Task: estimate the EAM (force field) result for Pt3PdFe3 (R3).
Answer: unit cell volume (hexagonal axes) 274.6 Å³ and number of formula units Z 3